Calculated properties

| Compound | Space group | Method | Result |
|---|---|---|---|
| orthorhombic RbTlI4 | Pnna | DFT-HSE06 | conventional cell volume (Z = 4) 1227 Å³; volume per atom 51.12 Å³ |
| Ca2CdO3 | Immm | DFT-PBEsol | conventional cell volume (Z = 2) 159.2 Å³ |
| cubic NpTe | Fm-3m | DFT-HSE06 | unit cell volume (8 atoms) 242.1 Å³ |
| Ag3Mg2BiO6 | C2/m | DFT (LDA) | unit cell volume (Z = 2) 317.8 Å³; volume per atom 13.24 Å³ |
| orthorhombic CuInTe2 | Pmn2_1 | DFT-PBEsol | unit cell volume 237.4 Å³; number of formula units Z 2; volume per atom 29.68 Å³ |
| Au3ZnAl2 | P4/mmm | DFT (LDA) | conventional cell volume (Z = 1) 92.53 Å³ |
| cubic Sr2NiReO6 | Fm-3m | PET-OMat-S (machine-learned potential) | unit cell volume (Z = 4) 504.7 Å³; volume per atom 12.62 Å³ |
| tetragonal Sn3Te | P4/mmm | r2SCAN+rVV10 | unit-cell volume (4 atoms) 117.9 Å³; volume per atom 29.47 Å³ |
| triclinic K2NaIBr6 | P-1 | r2SCAN+rVV10 | unit cell volume 325.2 Å³; number of formula units Z 1 |
| BaSr2Ti3O9 | Cmmm | SevenNet-0 (machine-learned potential) | cell volume V (30 atoms) 376.7 Å³; volume per atom 12.56 Å³ |
| tetragonal HfZrSi2O8 | I-4m2 | DFT-PBEsol | unit cell volume 259.3 Å³; number of atoms in the cell 24 |
| orthorhombic MoPtAu | Cmmm | r2SCAN+SOC | volume of the unit cell 190.5 Å³; number of formula units Z 4 |
| trigonal In4NAsBi2 | P3m1 | DFT-r2SCAN | cell volume 235.7 Å³; number of formula units Z 1 |
| tetragonal Fe5Rh4Pd | P4/mmm | DFT-r2SCAN | conventional cell volume 135.0 Å³; number of formula units Z 1; volume per atom 13.50 Å³ |
| cubic CdO | Fm-3m | MACE-MPA-0 (machine-learned potential) | volume of the conventional unit cell (8 atoms) 108.8 Å³ |
| hexagonal FeB2 | P6_3/mmc | DFT-PBEsol | unit cell volume (Z = 2) 44.67 Å³ |
| L12 PdAu3 | Pm-3m | DFT-r2SCAN | conventional cell volume (4 atoms) 67.64 Å³ |
| Ca(OH)2-II | - | r2SCAN+rVV10 | unit cell volume (Z = 4) 185.8 Å³ |
| trigonal ErAgTe2 | P3m1 | r2SCAN+rVV10 | unit cell volume 123.0 Å³; number of atoms in the cell 4 |
| Cr3Ge | P63/mmc | DFT-r2SCAN | volume of the conventional unit cell (Z = 2) 96.41 Å³ |
| monoclinic LiAg2F4 | C2/c | DFT-r2SCAN | conventional cell volume 387.5 Å³; number of atoms in the cell 28; volume per atom 13.84 Å³ |
| L12 AgAu3 | Pm-3m | MACE-MPA-0 (machine-learned potential) | volume of the conventional unit cell (4 atoms) 72.08 Å³; volume per atom 18.02 Å³ |
| ClF3 | Pnma | r2SCAN+rVV10 | volume of the unit cell 221.1 Å³; number of atoms in the cell 16 |
| trigonal Ga2SeS | P-3m1 | PBE+D3(BJ) | conventional cell volume (8 atoms) 183.7 Å³; volume per atom 22.96 Å³ |
| monoclinic C7H5CdN3S2 | P2_1/c | r2SCAN+rVV10 | conventional cell volume (Z = 4) 938.9 Å³ |
| monoclinic CaMnAl2O6 | C2/m | r2SCAN+U | unit cell volume 227.4 Å³; number of atoms in the cell 20 |
| monoclinic Au3NbSe2STe | Cm | DFT (LDA) | unit cell volume (16 atoms) 413.3 Å³ |
| hexagonal LiAt | P6_3mc | r2SCAN+rVV10 | volume of the conventional unit cell (4 atoms) 141.6 Å³; volume per atom 35.40 Å³ |
| Ni7Al2Ga2 | P-6m2 | PET-OMat-S (machine-learned potential) | volume of the conventional unit cell (11 atoms) 135.9 Å³ |
| trigonal ZrNb3Mo2N6 | P3m1 | DFT-PBE | cell volume (Z = 1) 130.3 Å³ |
| MnRuCu3As | Pm | DFT-r2SCAN | conventional cell volume 1031 Å³; number of formula units Z 13 |
| monoclinic Ga2S2Te | Cc | DFT (LDA) | unit cell volume (20 atoms) 485.8 Å³; volume per atom 24.29 Å³ |